Computed values

We ran DFT-PBEsol on Cd6Te5Se (space group Cm) and found that its cell volume is 796.4 Å³ and its number of atoms in the cell is 24.

When Na2AgO2 (space group Immm) is calculated with DFT-r2SCAN, the cell volume is 147.0 Å³ and the number of atoms in the cell is 10.

We ran PET-OMat-S (machine-learned potential) on LaNi3Cu2 (space group P6/mmm) and found that its cell volume (Z = 1) is 88.48 Å³.

We ran DFT-PBE on Mg3AsBi (space group Cmme) and found that its cell volume is 546.4 Å³ and its number of formula units Z is 4.